Calculations on AlGa₂Co₃ (P4/mmm, tetragonal) with DFT-r2SCAN yield a ħω_p of 4.26 eV, a square root of the mean-square Fermi velocity of 5.14 ×10⁵ m/s, a resistivity–mean free path product (ρλ) of 14.7 ×10⁻¹⁶ Ω m², a smallest intraband plasma frequency of 2.90 eV, an ωp,max of 4.80 eV and a ρλ along the most favorable axis of 11.4 ×10⁻¹⁶ Ω m². Calculations on Pd₅Rh₂La₄ (P2/m, monoclinic) with DFT-r2SCAN yield a ħω_p of 2.77 eV, a square root of the mean-square Fermi velocity of 4.39 ×10⁵ m/s, a resistivity–mean free path product (ρλ) of 29.3 ×10⁻¹⁶ Ω m², a smallest intraband plasma frequency of 2.53 eV, an ωp,max of 3.08 eV and a ρλ along the most favorable axis of 24.0 ×10⁻¹⁶ Ω m². Calculations on Pt2Mo-type Ni₂V with DFT-r2SCAN yield a ħω_p of 5.40 eV, a square root of the mean-square Fermi velocity of 3.88 ×10⁵ m/s, a resistivity–mean free path product (ρλ) of 6.87 ×10⁻¹⁶ Ω m², a smallest intraband plasma frequency of 3.20 eV, an ωp,max of 6.98 eV and a ρλ along the most favorable axis of 4.23 ×10⁻¹⁶ Ω m². Calculations on CoFe₃Mo₂ (P6₃/mmc, hexagonal) with DFT-r2SCAN yield a ħω_p of 2.88 eV, a square root of the mean-square Fermi velocity of 2.11 ×10⁵ m/s, a resistivity–mean free path product (ρλ) of 13.8 ×10⁻¹⁶ Ω m², a smallest intraband plasma frequency of 2.74 eV, an ωp,max of 3.14 eV and a ρλ along the most favorable axis of 11.4 ×10⁻¹⁶ Ω m².